DFT results

According to r²SCAN, PaB2O5 (No. 141) has a mass density of 5.37 g/cm^3, a ΔE vs. competing phases of 13 meV per atom and an energy of cohesion of 7.14 eV per atom. According to PBE, HfWTiC3 (No. 156) has a DOS within ~0.2 eV of EF of 0.259 states/eV per atom.